Simulation summary

compound, space group, case, theory, outward shift δz of outer Sr atoms with respect to mid-slab [Å]
Sr2Ir(111) surface, "Fm-3m, cubic", "outermost layer Sr, subsurface Ir", r2SCAN meta-GGA, 0.13